{"formula": "Mg₂Ru₂In", "sg": "Cmmm, orthorhombic", "xc": "r2SCAN", "energy above the hull (EAH) [meV per atom]": 90, "cohesion energy [eV/atom]": 3.75, "Fermi-level density of states [per eV per atom]": 0.35, "γ_band [mJ/(mol K²)]": 4.10, "mass density [g/cm^3]": 6.66}